formula, space group, theory, color coordinate L*, CIELAB red-green coordinate a*, CIE b*, chroma C*
CsYbSe2, P6_3/mmc, r²SCAN+rVV10, 45, -1, -12, 12
La3Ni2Si3, Cmcm, r2SCAN, 75, -2, 0.00, 2
La2Cu2Al, C2/c, r2SCAN, 83, -2, 6, 6
La4Zn3Sn, R-3m, r2SCAN, 80, 0.00, 0.00, 0.00